{"compound": "Cs3Nb2Cl15", "space_group": "No. 2", "method": "r²SCAN+rVV10", "net magnetic moment μ [μB/atom]": 0.00}
{"compound": "NaAlGe", "space_group": "No. 129", "system": "(001)-oriented surface", "method": "DFT (PBE)", "electron work function [eV]": 2.18}